At the r2SCAN+rVV10 level, rhombohedral PdCoO2 (0001) on a body-centered tetragonal In (101) substrate shows a W_sep of 3.67 J/m^2, a shortest nearest-neighbor distance across the interface of 2.51 angstrom and a ΔΦ (PdCoO2 relative to In) of 0.425 eV.

According to r²SCAN, amorphous Zr-La-O (cation ratio Zr:La = 70:30) (remark: a learned potential made the glass) has a static relative permittivity ε_r of 25.4.

At the GGA-PBEsol level, SmVSb3 in Pbcm shows a modulus of rigidity (G) of 50 GPa and an E of 125 GPa.

At the HSE06+D3(BJ) level, a freestanding sheet of orthorhombic silicon diphosphide in Pnma (2 layers) shows a m_e* of 0.25 m₀.